Within r²SCAN+rVV10, C12H16BN6NaS3 in P-1 is found to have a unit cell volume of 825.2 Å³ and a number of atoms in the cell of 78.
lithium azide in R-3m, rhombohedral was studied in DFT-PBEsol, where its cell volume V (hexagonal axes, Z = 3) equals 130.8 Å³.
NaIn in Pm-3m was studied in DFT-PBE, where its unit cell volume (2 atoms) equals 54.57 Å³.
SnHf2S6 in P-31m, trigonal was studied in HSE06+D3, where its cell volume V equals 208.8 Å³, its number of formula units Z equals 1 and its volume per atom equals 23.20 Å³.
Mn3Mo2Si in P63/mmc, hexagonal was studied in r²SCAN+rVV10, where its conventional cell volume (12 atoms) equals 154.1 Å³.
Sn2Rb2O3 in R-3m, rhombohedral was studied in MACE-MPA-0 (machine-learned potential), where its unit cell volume (hexagonal axes, Z = 3) equals 533.0 Å³ and its volume per atom equals 25.38 Å³.
wurtzite aluminum nitride was studied in rVV10, where its volume of the conventional unit cell equals 42.92 Å³, its number of atoms in the cell equals 4 and its volume per atom equals 10.73 Å³.
germanium dioxide in I41/amd, tetragonal was studied in DFT (LDA), where its unit-cell volume (Z = 4) equals 121.5 Å³ and its volume per atom equals 10.12 Å³.
Ni7Li2Si3 in I4/mmm, tetragonal was studied in DFT-r2SCAN, where its cell volume equals 248.4 Å³ and its number of atoms in the cell equals 24.
Within BLYP, HfZrO4 in P-4m2 is found to have a unit-cell volume of 71.17 Å³ and a number of atoms in the cell of 6.
SiGeO4 in I41md, tetragonal was studied in DFT-PBEsol, where its unit cell volume equals 207.1 Å³, its number of formula units Z equals 4 and its volume per atom equals 8.629 Å³.
Within GFN1-xTB (tight binding), ordered Sn0.5Si0.5 in F-43m, cubic is found to have a unit cell volume of 219.8 Å³ and a number of atoms in the cell of 8.
Zn2Pt2LaBa2CsC12 in P-3m1, trigonal was studied in r²SCAN+rVV10, where its cell volume (Z = 1) equals 321.0 Å³ and its volume per atom equals 16.05 Å³.
Within DFT-r2SCAN, V2W3O12 in Cmm2 is found to have a unit cell volume (Z = 2) of 385.9 Å³ and a volume per atom of 11.35 Å³.
Within DFT-r2SCAN, AlCr(BO3)2 in R-3 is found to have a unit-cell volume (hexagonal axes, Z = 3) of 248.4 Å³.
Within rigid-ion Morse (force field), GeSi3O8 in P2/m is found to have a volume of the unit cell of 103.3 Å³ and a number of formula units Z of 1.
B2 iron monosilicide was studied in vdW-DF2, where its cell volume (Z = 1) equals 22.25 Å³.
PdScP in F-43m, cubic was studied in SevenNet-l3i5+D3(BJ) (machine-learned potential), where its volume of the unit cell equals 219.2 Å³, its number of atoms in the cell equals 12 and its volume per atom equals 18.27 Å³.
BiIn3Sb2S6 in Cm, monoclinic was studied in rVV10, where its unit cell volume (Z = 2) equals 649.5 Å³.
K2NiF5 in P21/c was studied in r²SCAN+U, where its unit cell volume (32 atoms) equals 492.5 Å³.
VNb3Si2C2 in P3m1, trigonal was studied in DFT-r2SCAN, where its unit cell volume equals 106.1 Å³ and its number of atoms in the cell equals 8.
Ir3RuCo3 in P63/m, hexagonal was studied in DFT-r2SCAN, where its unit cell volume (Z = 2) equals 180.7 Å³.
Within SevenNet-0 (machine-learned potential), In4AuNi6Pd in Pmm2, orthorhombic is found to have a cell volume V of 199.8 Å³, a number of atoms in the cell of 12 and a volume per atom of 16.65 Å³.
Sc5As3P in Cmcm was studied in DFT-r2SCAN, where its conventional cell volume equals 750.6 Å³ and its number of formula units Z equals 4.